r2SCAN+rVV10 with HSE06 band edges run on CdZn3Te4 (P-43m), Li on Zn's site finished: transition level above valence band (0/-1) = 0.08 eV, transition level below conduction band (0/-1) = 1.96 eV
DFT-r2SCAN run on Au2GaLa (P63/mmc) finished: field gradient Vzz (La) = -2.93 ×10²¹ V/m², field gradient's asymmetry (La) = 0.00, quadrupole coupling size (La) = 14.6 MHz, highest NQR line (La) = 3.13 MHz, field gradient Vzz (Ga) = 5.03 ×10²¹ V/m², field gradient's asymmetry (Ga) = 0.00
rMS-RPBEl run on TaFeRhZn (F-43m) (remark: doubtful: it includes the strain energy of another functional's geometry) finished: energy of formation = -0.35 eV per atom
DD-RSH-CAM run on F2O3WZn (Cmcm), tungsten on the zinc site (remark: further charges may be stable) finished: transition level above valence band (+4/+3) = 3.40 eV, transition level below conduction band (+4/+3) = 3.41 eV, transition level above valence band (+3/+2) = 4.32 eV, transition level below conduction band (+3/+2) = 2.48 eV, transition level above valence band (+2/+1) = 4.63 eV, transition level below conduction band (+2/+1) = 2.18 eV
r2SCAN + SOC run on F8O2SrV2 (C2/m), p-type conduction (remark: The holes are so heavy that they may hop rather than move in bands, which the calculation assumes) finished: Seebeck coefficient at 900 K (doping 1e+18 per cm³) = 883 μV/K, Seebeck coefficient at 900 K (doping 1e+19 per cm³) = 685 μV/K, Seebeck coefficient at 900 K (doping 1e+20 per cm³) = 486 μV/K, Seebeck coefficient at 900 K (doping 1e+21 per cm³) = 287 μV/K
WC run on BiNa3Se4 (I-42m) finished: hole mass (harmonic mean over directions) = 1.468 m_e
TPSS run on δ-WN (P-6m2) finished: density of states within about 0.2 eV of the Fermi level = 0.513 states/eV per atom, mean Fermi velocity = 7.080 10⁵ m/s
r2SCANh run on As4GaLi (P41) finished: energy of formation = -0.31 eV per atom